DFT results

Q: What does r2SCAN give for CuRuCaSi2 (F222) (atomic ordering with F222 symmetry)?
A: The heat of formation is -0.6 eV/atom.

Q: What does LAK give for W3Te4S2 (P1) (remark: doubtful: it includes the strain energy of another functional's geometry)?
A: The heat of formation is -0.3 eV/atom.